| formula | space group | system | functional | result |
|---|---|---|---|---|
| Ni₃Au₄ | I4/mmm, No. 139 | - | DFT-r2SCAN | magnetic moment per atom 0.17 μB per atom |
| VMo₂ | Cmcm, No. 63 | - | DFT-r2SCAN | number of electrons in occupied 3d states per V atom 3.8; occupied V 3d band centre relative to E_F -1.76 eV; number of electrons in occupied 4d states per Mo atom 5.3; occupied Mo 4d band centre relative to E_F -2.50 eV |
| SrAg₂In₂ | I4/mmm, No. 139 | - | DFT-r2SCAN | resistivity–mean free path product along the worst axis 16.1 ×10⁻¹⁶ Ω m² |
| Y6SbAs2P3 | C2/m | - | DFT-r2SCAN | Sb-site V_zz 1.69 ×10²¹ V/m²; Sb-site field-gradient asymmetry parameter 0.36; unsigned quadrupole coupling constant (QCC) of Sb 22.2 MHz; highest ν_NQR(Sb) 6.51 MHz; As-site V_zz 0.57 ×10²¹ V/m²; As-site field-gradient asymmetry parameter 0.03 |
| Ti₄N | Cmmm, No. 65 | (2 0 1)-oriented surface | DFT-r2SCAN | E_surf 2.09 J/m² |
| Pt₄Pd₃Si | I4/mmm, No. 139 | - | DFT-PBEsol | cell volume per atom 14.5 Å³/atom |
| Li₈TaO₆ | P1̄, No. 2 | - | HSE06, on the structure from r2SCAN, of the electrons alone, at long wavelengths | birefringence magnitude 0.043; index of refraction (n) 1.815 |
| Hg2PoTe | Cmmm | (100) surface | r2SCAN+rVV10 | work function 4.77 eV |